Computed values

Within r2SCAN, a (100)-oriented surface of SrSc2S4 (Pnma) (Sr-terminated, with S beneath, from the bulk band edges) is found to have a surface electron affinity of 3.03 eV. A (101)-oriented surface of Cd2OS (I-42d) (terminated by a half-occupied layer of Cd, with S beneath, from the bulk band edges) was studied in HSE06, where its surface electron affinity equals 5.16 eV.